RbPN<sub>2</sub> (Fd-3m, No. 227) by PBEsol => unit cell volume (Z = 8) 420.6 Å³
CdZnSeTe (P3m1, No. 156) by PET-MAD-S 1.6 (machine-learned potential) => cell volume V 114.7 Å³, number of atoms in the cell 4